{"compound": "orthorhombic tin selenide", "space_group": "Pnma, #62", "method": "r²SCAN+rVV10", "formation energy per atom [eV atom⁻¹]": -0.47, "measured": "formation enthalpy -88.7 kJ/mol (298.15 K)"}
{"compound": "Pt-Cu-Al compound PtCu₂Al", "space_group": "Fm3̄m, #225", "method": "DFT-r2SCAN", "formation energy per atom [eV atom⁻¹]": -0.38}